trigonal V2SnO6(10-12) (P-31m) (top layer O, then a half layer of Sn and O) was studied in r2SCAN meta-GGA, where its tensile surface stress averaged over directions equals 0.1 N/m.

Within r2SCAN+rVV10, rhombohedral SmCsS2(0001) (R-3m) (top layer a half layer of Cs, then S) is found to have a tensile surface stress averaged over directions of 0.1 N/m.

triclinic RbYSeO3Cl2(010) (P-1) (top layer O, then Cl) was studied in r2SCAN meta-GGA, where its tensile surface stress averaged over directions equals 0.4 N/m.

tetragonal CoGdC(100) (P42/mmc) (top layer a half layer of Gd2C, then Co2C) was studied in r2SCAN meta-GGA, where its tensile surface stress averaged over directions equals 1.4 N/m.

B2 BaTe(321) (top layer BaTe, then BaTe) was studied in r2SCAN+rVV10, where its tensile surface stress averaged over directions equals 0.7 N/m.

Within r2SCAN meta-GGA, orthorhombic RuMoP(210) (Pnma) (top layer P, then Mo) is found to have a tensile surface stress averaged over directions of 2.0 N/m.

Within r2SCAN meta-GGA, the (120) surface of Cu2CdSiSe4 (Pmn21) (ending in CuSe over CdSe and Se) is found to have a tensile surface stress averaged over directions of 0.0 N/m.

Within r2SCAN meta-GGA, hexagonal Ta5S8(10-10) (P63/mmc) (top layer a half layer of Ta, then 2 S) is found to have a tensile surface stress averaged over directions of 0.8 N/m.